DFT results

1. double perovskite WCdBa2O6: PBEsol unit cell volume 575.3 Å³, number of atoms in the cell 40
2. SbF$_{3}$ (Fm-3m, #225): PET-OMAD-S (machine-learned potential) cell volume (Z = 4) 175.9 Å³
3. Ba$_{3}$SiO$_{5}$ (I4/mcm, #140): HSE06 cell volume V (Z = 4) 599.1 Å³
4. PdH (Fm-3m, #225): MS2 volume of the conventional unit cell 68.00 Å³, number of atoms in the cell 8
5. La$_{4}$Pt$_{3}$Ag (Pmm2, #25): r2SCAN unit cell volume (8 atoms) 209.1 Å³, volume per atom 26.14 Å³
6. Ni$_{5}$Pd$_{3}$ (P4/mmm, #123): r2SCAN unit cell volume (8 atoms) 98.32 Å³
7. Eu2Co4AsP3 (Amm2): PET-OMat-S (machine-learned potential) (remark: doubtful: it relaxed to a cell whose proportions differ from the given one's by over 8%) conventional cell volume (20 atoms) 316.6 Å³
8. Pb2CuTeO6 (I4/m): SevenNet-0 (machine-learned potential) volume of the conventional unit cell 268.4 Å³, number of formula units Z 2
9. La2SnN2S2 (P-6m2): PBE cell volume V (Z = 1) 146.4 Å³
10. HfSnO$_{4}$ (P2$_{1}$/m, #11): LDA volume of the unit cell (12 atoms) 133.7 Å³, volume per atom 11.14 Å³
11. LaSc$_{2}$In$_{2}$Ga (I4/mmm, #139): r2SCAN+SOC conventional cell volume (Z = 4) 570.4 Å³
12. Co5N8 (F-43m): PBEsol conventional cell volume (Z = 4) 493.6 Å³